Simulation summary

Q: What does DFT-r2SCAN give for Mg1 O3 Zn2 in No. 44 (T/K = 600)?
A: The ω at 50% κph accumulation is 78 1/cm and the ω at 90% κph accumulation is 187 1/cm.

Q: What does DFT-r2SCAN give for In1 Nd1 Ni1 in No. 189?
A: The formation energy from the elements is -0.50 eV atom⁻¹.